Calculations on O$_5$Ta$_2$ in P6$_3$/mmc with HSE06 yield a cell volume V of 600.6 Å³ and a number of formula units Z of 6.
With r2SCAN, we obtain for MoSnTi$_2$ in P4$_2$/mmc a cell volume V of 137.5 Å³, a number of formula units Z of 2 and a volume per atom of 17.19 Å³.
Calculations on Mg2TcGa3 in R-3m with r2SCAN yield a cell volume V (hexagonal axes, Z = 3) of 301.3 Å³.
With r2SCAN+U+rVV10, we obtain for MnV2O5 in Cmcm a cell volume V of 417.0 Å³ and a number of atoms in the cell of 32.
Calculations on BGd$_2$ in R$\bar{3}$m with HSE06 yield a cell volume V (hexagonal axes) of 232.4 Å³, a number of formula units Z of 3 and a volume per atom of 25.82 Å³.
With rVV10, we obtain for F$_6$FeY in C2/m a cell volume V (16 atoms) of 217.3 Å³.
With r2SCAN+rVV10, we obtain for F$_2$Pb$_2$Se in I4/mmm a cell volume V (10 atoms) of 203.0 Å³.
Calculations on AuV in Pmma with r2SCAN yield a cell volume V (4 atoms) of 61.50 Å³.
Calculations on Al$_3$NbV$_2$ in C2/m with rev-vdW-DF2 yield a cell volume V of 179.9 Å³ and a number of formula units Z of 2.
Calculations on Hf$_3$Ta$_3$Ti$_2$ in Immm with SevenNet-0 (machine-learned potential) yield a cell volume V of 310.6 Å³, a number of formula units Z of 2 and a volume per atom of 19.41 Å³.
With EAM (force field), we obtain for AlCoCu$_2$ in P4/mmm (remark: doubtful: it relaxed to a cell whose proportions differ from the given one's by over 8%) a cell volume V (4 atoms) of 51.75 Å³.
Calculations on AcAgO$_6$S in P312 with PBEsol yield a cell volume V of 117.2 Å³, a number of formula units Z of 1 and a volume per atom of 13.03 Å³.
With LDA, we obtain for BiSbSe3 in Pmn21 a cell volume V of 532.1 Å³ and a number of atoms in the cell of 20.
With PBE, we obtain for AlCr$_2$O$_6$V in R3 (remark: not the ground state) a cell volume V (hexagonal axes, 30 atoms) of 291.8 Å³.
Calculations on Co$_{10}$NiPd$_5$ in Pm with EAM (force field) yield a cell volume V of 198.7 Å³, a number of formula units Z of 1 and a volume per atom of 12.42 Å³.
Calculations on YFe$_2$CmO$_6$ in Pmc2$_1$ with r2SCAN+U yield a cell volume V of 231.4 Å³, a number of atoms in the cell of 20 and a volume per atom of 11.57 Å³.
Calculations on AgAl in P3m1 with EAM (force field) (remark: doubtful: it relaxed to a cell whose proportions differ from the given one's by over 8%) yield a cell volume V (Z = 2) of 67.46 Å³.
With PBEsol, we obtain for IrLiPSc in F$\bar{4}$3m a cell volume V (16 atoms) of 219.0 Å³.
With PET-OMat-S (machine-learned potential), we obtain for N$_4$NbTiV$_2$ in P4/mmm a cell volume V of 77.43 Å³ and a number of formula units Z of 1.
With rVV10, we obtain for Se$_6$SnVZr in Cm a cell volume V of 446.6 Å³ and a number of atoms in the cell of 18.
With PBEsol, we obtain for Ga$_2$MnRh$_2$Ru in Cm a cell volume V (Z = 4) of 318.3 Å³ and a volume per atom of 13.26 Å³.
Calculations on BFeSiTi$_4$ in Cmc2$_1$ with PBE yield a cell volume V (56 atoms) of 754.9 Å³.
Calculations on BaCo$_2$Si$_2$ in I4/mmm with PBEsol yield a cell volume V (10 atoms) of 179.5 Å³.
Calculations on BaCaZr2O6 in P4/mmm with PBE yield a cell volume V (10 atoms) of 145.6 Å³ and a volume per atom of 14.56 Å³.